{"formula": "Li2SiS3", "sg": "Cmc21, no. 36", "xc": "r2SCAN+rVV10", "total magnetic moment per formula unit [μB]": 0.00}